Calculated properties

Formula, Space group, Theory, Result
monoclinic AgAs2AuK4, C2/m, GGA-PBE, unit cell volume (Z = 2) 490.2 Å³
double perovskite O6Sr2TeZn, I4/m, r²SCAN, unit cell volume (20 atoms) 251.2 Å³
tetragonal Ga3InLa2Ni4, P-4m2, r²SCAN, unit cell volume 180.8 Å³; number of formula units Z 1; volume per atom 18.08 Å³
Al4Cr2O9, P-3c1, r2SCAN+U, unit cell volume (30 atoms) 267.3 Å³
rock-salt CTa, Fm-3m, r²SCAN, unit cell volume 88.92 Å³; number of formula units Z 4
monoclinic N6SnTi5, C2/m, GFN1-xTB (tight binding), unit cell volume (24 atoms) 215.1 Å³
tetragonal Cd2SeTe, P-4m2, GGA-PBE, unit cell volume (4 atoms) 132.4 Å³
MgMn6Nb4O18, P3, r2SCAN+U, unit cell volume 340.8 Å³; number of atoms in the cell 29; volume per atom 11.75 Å³
monoclinic AlGa3Hg2Se4, Cm, r²SCAN, unit cell volume 555.4 Å³; number of formula units Z 2
orthorhombic CoLi5N3, Imm2, r²SCAN, unit cell volume 160.2 Å³; number of atoms in the cell 18
cubic CoFeGeNb, F-43m, r²SCAN, unit cell volume (16 atoms) 207.0 Å³
rhombohedral AlNb2W3, R-3m, r²SCAN, unit cell volume (hexagonal axes) 304.3 Å³; number of atoms in the cell 18; volume per atom 16.91 Å³
MoNi4, R-3m, MACE-MPA-0 (machine-learned potential), unit cell volume (hexagonal axes) 179.9 Å³; number of formula units Z 3; volume per atom 11.99 Å³
hexagonal BaNaP, P-62m, LDA, unit cell volume 240.6 Å³; number of atoms in the cell 9
trigonal Bi2Li2Th, P-3m1, r²SCAN, unit cell volume (Z = 1) 143.3 Å³
cubic CuLi2Sn, F-43m, GGA-PBEsol, unit cell volume (16 atoms) 240.1 Å³